{"compound": "Zr2InC MAX phase", "system": "wavelength: 500, thickness: 10", "method": "PBE", "minimum plasma frequency over polarization directions [eV]": 1.78, "reflectance (500 nm) [%]": 49, "negative of the ratio of the real to the imaginary part of the permittivity at 500 nm": 0.00, "lightness L*": 77, "color coordinate a*": -1, "b* color value (+ yellow, − blue)": 6}
{"compound": "AcTeSe", "space_group": "P4/nmm", "method": "r2SCAN", "minimum plasma frequency over polarization directions [eV]": 0.65, "flat-surface solar absorptance [%]": 48, "reflectance (633 nm) [%]": 60, "negative of the ratio of the real to the imaginary part of the permittivity at 633 nm": 0.00, "absolute reflectance anisotropy between polarizations at 633 nm [points]": 51}
{"compound": "AgSnP2Se6", "space_group": "No. 5", "method": "r2SCAN", "minimum plasma frequency over polarization directions [eV]": 1.26, "flat-surface solar absorptance [%]": 72, "negative of the ratio of the real to the imaginary part of the permittivity at 633 nm": 0.00, "reflectance (633 nm) [%]": 33, "T_vis (daylight, 10 nm thick film) [%]": 47, "absolute reflectance anisotropy between polarizations at 633 nm [points]": 9}
{"compound": "Mg4Cd2In2Te", "space_group": "I4/mmm", "system": "wavelength: 800, thickness: 10", "method": "PBE", "minimum plasma frequency over polarization directions [eV]": 4.75, "reflectance (800 nm) [%]": 86, "negative of the ratio of the real to the imaginary part of the permittivity at 800 nm": 1.63, "lightness L*": 94, "color coordinate a*": 0.00, "b* color value (+ yellow, − blue)": 3}
{"compound": "NaCa3Cu2O6", "space_group": "No. 8", "system": "wavelength: 800, thickness: 10", "method": "PBEsol", "minimum plasma frequency over polarization directions [eV]": 0.18, "width of the transparency window above the lowest plasmon [eV]": 0.00, "reflectance (800 nm) [%]": 35, "negative of the ratio of the real to the imaginary part of the permittivity at 800 nm": 0.00, "lightness L*": 53, "color coordinate a*": 3}
{"compound": "RbMg2Bi2", "space_group": "No. 139", "method": "r²SCAN+rVV10", "minimum plasma frequency over polarization directions [eV]": 2.07, "flat-surface solar absorptance [%]": 67, "negative of the ratio of the real to the imaginary part of the permittivity at 1550 nm": 0.00, "reflectance (1550 nm) [%]": 23, "absolute reflectance anisotropy between polarizations at 1550 nm [points]": 34}
{"compound": "MgRh6Ir", "space_group": "Fm-3m", "system": "wavelength: 633, thickness: 10", "method": "PBEsol", "minimum plasma frequency over polarization directions [eV]": 7.15, "ωp,mid/ωp,max (principal values)": 1, "reflectance (633 nm) [%]": 83, "negative of the ratio of the real to the imaginary part of the permittivity at 633 nm": 1.39, "lightness L*": 92, "color coordinate a*": 0.00}
{"compound": "InTaS2", "space_group": "No. 187", "system": "wavelength: 633, thickness: 10", "method": "r2SCAN", "minimum plasma frequency over polarization directions [eV]": 2.41, "reflectance (633 nm) [%]": 32, "negative of the ratio of the real to the imaginary part of the permittivity at 633 nm": 0.00, "lightness L*": 63, "color coordinate a*": 3, "b* color value (+ yellow, − blue)": -11}
{"compound": "LiBi2Sb", "space_group": "No. 123", "method": "r²SCAN+rVV10", "minimum plasma frequency over polarization directions [eV]": 7.54, "flat-surface solar absorptance [%]": 7, "negative of the ratio of the real to the imaginary part of the permittivity at 1064 nm": 2.19, "reflectance (1064 nm) [%]": 92, "T_vis (daylight, 10 nm thick film) [%]": 27, "absolute reflectance anisotropy between polarizations at 1064 nm [points]": 16}
{"compound": "Ca2AcCu3O6", "space_group": "No. 12", "method": "r²SCAN+rVV10", "minimum plasma frequency over polarization directions [eV]": 0.30, "flat-surface solar absorptance [%]": 58, "negative of the ratio of the real to the imaginary part of the permittivity at 633 nm": 0.00, "reflectance (633 nm) [%]": 20, "T_vis (daylight, 10 nm thick film) [%]": 88, "absolute reflectance anisotropy between polarizations at 633 nm [points]": 5}
{"compound": "Cs4C29", "space_group": "No. 10", "system": "wavelength: 633, thickness: 10", "method": "PBEsol", "minimum plasma frequency over polarization directions [eV]": 0.67, "ωp,mid/ωp,max (principal values)": 0.91, "width of the transparency window above the lowest plasmon [eV]": 0.00, "reflectance (633 nm) [%]": 15, "negative of the ratio of the real to the imaginary part of the permittivity at 633 nm": 0.00, "lightness L*": 36}
{"compound": "LaCuSb2", "space_group": "No. 129", "system": "wavelength: 633, thickness: 10", "method": "PBEsol", "minimum plasma frequency over polarization directions [eV]": 1.79, "reflectance (633 nm) [%]": 50, "negative of the ratio of the real to the imaginary part of the permittivity at 633 nm": 0.00, "lightness L*": 76, "color coordinate a*": 2, "b* color value (+ yellow, − blue)": -3}
{"compound": "Zr2NbCN2", "space_group": "No. 156", "system": "wavelength: 800, thickness: 10", "method": "PBEsol", "minimum plasma frequency over polarization directions [eV]": 6.32, "ωp,mid/ωp,max (principal values)": 1, "width of the transparency window above the lowest plasmon [eV]": 0.00, "reflectance (800 nm) [%]": 87, "negative of the ratio of the real to the imaginary part of the permittivity at 800 nm": 2.66, "lightness L*": 86}
{"compound": "InNb6S8", "space_group": "No. 147", "system": "wavelength: 633, thickness: 10", "method": "r²SCAN+rVV10", "minimum plasma frequency over polarization directions [eV]": 0.60, "ωp,mid/ωp,max (principal values)": 0.14, "width of the transparency window above the lowest plasmon [eV]": 0.00, "reflectance (633 nm) [%]": 44, "negative of the ratio of the real to the imaginary part of the permittivity at 633 nm": 0.00, "lightness L*": 73}
{"compound": "LiBiSb2", "space_group": "P4/mmm", "method": "r²SCAN+rVV10", "minimum plasma frequency over polarization directions [eV]": 6.57, "flat-surface solar absorptance [%]": 10, "negative of the ratio of the real to the imaginary part of the permittivity at 300 nm": 2.69}
{"compound": "NaAlSi3", "space_group": "No. 107", "system": "wavelength: 300, thickness: 10", "method": "PBEsol", "minimum plasma frequency over polarization directions [eV]": 1.85, "ωp,mid/ωp,max (principal values)": 1, "reflectance (300 nm) [%]": 73, "negative of the ratio of the real to the imaginary part of the permittivity at 300 nm": 1.11, "lightness L*": 78, "color coordinate a*": 9}